Tl2CeP2S7 (P21/c), (10-2) surface, ending in Tl over S / r2SCAN+rVV10 / highest filled level of the slab below the vacuum 4.57 eV / tensile surface stress averaged over directions 0.2 N/m